Calculated properties

Task: estimate the GGA-PBEsol result for Ti₂Ta (Cmmm).
Answer: conventional cell volume 201.8 Å³ and number of atoms in the cell 12

Task: estimate the r²SCAN result for Zn₂AuPt (Cmmm).
Answer: conventional cell volume 118.7 Å³ and number of formula units Z 2

Task: estimate the OFR2 result for cubic Laves phase Al₂Yb.
Answer: conventional cell volume 469.4 Å³ and number of atoms in the cell 24

Task: estimate the GGA-PBEsol result for In₂S₂Te (Cc).
Answer: conventional cell volume (20 atoms) 592.0 Å³